Calculated properties

## V5Ru6In (Immm)
DFT (r2SCAN) results
E_above_hull: 44 meV/atom
E$_{coh}$: 5.57 eV atom⁻¹
N(E$_{F}$): 0.85 per eV per atom
unenhanced Sommerfeld coefficient γ: 24.0 mJ/(mol K²)
calculated density: 9.69 g cm⁻³